First-principles data

[DFT (r2SCAN)] Li3Y2Co9O18 (No. 12): total spin moment = 0.00 μB/formula unit